At the AFQMC on cohesion (with the RPA's size correction) level, antifluorite Li2O shows an AFQMC cohesive energy of 4.03 eV per atom and a proportion of the cohesion energy arising from correlation effects of 34 %. Measurements on it find a cohesive energy of 1168 kJ/mol (atomization energy of the solid).
According to AFQMC on cohesion (with the RPA's size correction), tetragonal AlLiTe2 (I-42d, tetragonal) has an AFQMC cohesive energy of 3.38 eV per atom and a proportion of the cohesion energy arising from correlation effects of 36.6 %.